Simulation summary

Stillinger-Weber (force field) run on Zn₂Cd₄SeS₃Te₂ (space group C2), -1.5% biaxial strain in the (001) plane finished: lowest zone-centre optic mode frequency (negative when imaginary) = 75.18 cm⁻¹
PET-MAD-S 1.6 (machine-learned potential) run on BiZnFr (space group P6̄m2) finished: lowest zone-centre optic mode frequency (negative when imaginary) = 27.41 cm⁻¹
PET-MAD-S 1.6 (machine-learned potential) run on BaSrZnMoO6 (space group F-43m) finished: lowest zone-centre optic mode frequency (negative when imaginary) = -69.73 cm⁻¹
DFT (PBEsol) run on Al₂Ga₂PAs₃ (space group Amm2) finished: lowest zone-centre optic mode frequency (negative when imaginary) = 61.64 cm⁻¹, average κ_L at 300 K = 28.71 W m-1 K-1, orientation-averaged phonon thermal conductivity at 300 K for isotopically pure material = 29.15 W m-1 K-1